Computed values

| compound | space group | system | functional | result | observed |
|---|---|---|---|---|---|
| cesium potassium titanium bromide (CsK2TiBr6) | P1 | - | r2SCAN+U+rVV10 shifted to the HSE06 gap | RI at 589 nm (vibration direction 65° from a) 1.75; RI at 589 nm (22° from the c axis) 1.76; RI at 589 nm (vibration direction 30° from a) 1.77 | - |
| Y4GeSb2Te | P2/m | - | r2SCAN+rVV10 | Fermi-level DOS projected onto Te 5p orbitals (per eV per Te atom) 0.036 | - |
| BiHfSe | P3m1 | - | r2SCAN+rVV10 | ε′(633 nm) 0.26; imaginary part of the dielectric constant at a wavelength of 633 nm 13 | - |
| copper aluminum tin sulfide (CuAlSnS4) | Imma | - | r²SCAN | conduction-band Fröhlich electron–phonon coupling constant 0.717; polaron binding energy E_pol (electron) 29 meV; m*_pol (electron) 0.85 m₀; averaged LO-phonon energy E_LO 40 meV | - |
| intermetallic Zr2Al3 | Fdd2 | - | r²SCAN | shear modulus G 75.4 GPa; Young's modulus (Y) 186 GPa; Poisson coefficient 0.23; crystallographic density D_x 4.70 g/cm3; incompressibility K 115 GPa; universal anisotropy index (5G_V/G_R + K_V/K_R − 6) 0.18 | density 4.7 g/cm³ (X-ray density) |
| intermetallic ScMo2AlIn3 | Cm | - | HSE | computed energy band gap 0.00 eV | - |
| FeCuAl2 | Fm-3m | - | r²SCAN | bulk modulus B_0 138 GPa | - |
| calcium palladium oxide (CaPd3O4) | Pm-3n | - | r²SCAN | bulk modulus B_0 184 GPa | - |
| Sc2ZrNi4Si4 | Immm | - | r²SCAN | CIELAB lightness 76; colour parameter a* -3; CIE b* 5; chroma in the CIE L*a*b* colour space 6 | - |
| C3H4LiN7O | P-1 | holes | r2SCAN + SOC | S at carrier concentration 1e+18 cm⁻³ and T = 900 K 782 μV K⁻¹; S at carrier concentration 1e+19 cm⁻³ and T = 900 K 584 μV K⁻¹; S at carrier concentration 1e+20 cm⁻³ and T = 900 K 385 μV K⁻¹; S at carrier concentration 1e+21 cm⁻³ and T = 900 K 180 μV K⁻¹ | - |
| Ba3S2Te | P-3m1 | - | TASK | directionally averaged hole effective mass (harmonic mean) 0.775 m₀ | - |
| thallium titanium oxide (Tl2Ti4O9) | C2/m | - | a learned potential, on slabs that it relaxed and DFT didn't | Wulff-averaged surface energy from slabs optimized by a machine learning interatomic potential without DFT relaxation 0.45 J/m2; percentage area of the dominant form in the equilibrium habit, from slabs optimised with a machine-learned interatomic potential and not DFT 60 %; flatness of the Wulff construction from slabs optimized with a machine-learned interatomic potential and not with DFT 2.91; equilibrium crystal shape (ECS) elongation from MLFF-relaxed slabs without DFT relaxation 1.22; sphericity Ψ of the Wulff construction from slabs optimized with a machine-learned interatomic potential and not with DFT 0.70 | - |
| C10H10F2O4S2 | P-1 | - | r2SCAN+rVV10 shifted to the HSE06 gap | long-wavelength limit of the optical refractive index n_∞ 1.72; high-frequency relative permittivity 2.95; optical constant n at 589 nm 1.75; long-wavelength birefringence 0.183; Δn at 589 nm 0.206; Abbe value 33 | - |
| intermetallic SrHg2In2 | I4/mmm | - | PBEsol + SOC | electron-phonon resistivity at 300 K 20.0 μΩ-cm | - |
| intermetallic Nb2MoRu9 | P-3m1 | - | r²SCAN | cell volume per atom 14.3 Å³ per atom | - |
| TlSrMn2Br8 | P-3 | - | r2SCAN+U+rVV10 | E_f -1.25 eV/atom | - |